First-principles data

DFT-PBEsol run on NbPdGe [P4/nmm, no. 129] finished: volume of the unit cell (6 atoms) = 98.00 Å³
PET-OMAD-S+D3(BJ) (machine-learned potential) run on digallium pentatelluride [Cmc21, no. 36] finished: unit cell volume = 795.9 Å³, number of formula units Z = 4
PBEsol0 run on Na3MoO3F3 [R3] finished: volume of the unit cell (hexagonal axes, Z = 3) = 390.0 Å³
DFT-r2SCAN run on CaCl2 [P42/mnm] finished: conventional cell volume = 170.9 Å³, number of atoms in the cell = 6
DFT-r2SCAN run on Li22Be10O21 [C2, no. 5] finished: cell volume V (Z = 2) = 828.9 Å³
PET-MAD-S 1.6+D3(BJ) (machine-learned potential) run on C14H24Ge2 [C2/m, no. 12] finished: volume of the unit cell (Z = 2) = 784.6 Å³
vdW-DF3-opt2 run on Zr4CN3 [Cmmm, no. 65] finished: unit-cell volume = 195.4 Å³, number of atoms in the cell = 16
r²SCAN+rVV10 run on Cs2YbBrCl3 [I4mm, no. 107] finished: conventional cell volume = 499.1 Å³, number of atoms in the cell = 14
DFT-PBEsol run on Y4Sb3Bi [Cmmm, no. 65] finished: unit cell volume = 465.2 Å³, number of formula units Z = 2
r²SCAN+rVV10 run on KTlAsSe3 [Pmmn, no. 59] finished: unit cell volume (Z = 2) = 366.5 Å³
r²SCAN+rVV10 run on VTaCS2 [P3m1, no. 156] finished: unit-cell volume (Z = 1) = 74.15 Å³
r²SCAN+rVV10 run on V3Rh7 [C2/m, no. 12] finished: cell volume = 267.2 Å³, number of formula units Z = 2, volume per atom = 13.36 Å³
r²SCAN+D3(BJ)-ATM run on germanium(IV) nitride [I-43d, no. 220] finished: volume of the conventional unit cell = 313.3 Å³, number of atoms in the cell = 28, volume per atom = 11.19 Å³
DFT-r2SCAN run on In2SnGeO7 [Cm, no. 8] finished: unit-cell volume = 304.7 Å³, number of formula units Z = 2, volume per atom = 13.85 Å³
rigid-ion Morse (force field) run on Si2GeO6 [C2] finished: unit-cell volume = 247.3 Å³, number of formula units Z = 2
PET-OMat-S (machine-learned potential) run on PdSnSb2 [Cmmm, no. 65] finished: unit cell volume (8 atoms) = 202.0 Å³